DFT (r2SCAN) run on monoclinic Pb3TiO5 [P2_1] finished: ferroelectric switching barrier (upper bound) = 64.9 meV per atom, potential-well depth of the polar phase (upper limit) = 64.9 meV per atom, nonpolar reference energy per atom above the polar state = 64.9 meV per atom